PBEsol on HSE06 bands + SOC gives ordered Mg0.5Zn0.5Se (#166) a μh in the basal plane at room temperature of 16.73 cm²/Vs, a mobility of holes in the c direction at room temperature of 6.551 cm²/Vs, a mean μp within the strained plane at room temperature of 16.73 cm²/Vs and a hole drift mobility perpendicular to the plane of strain (T = 300 K) of 6.551 cm²/Vs.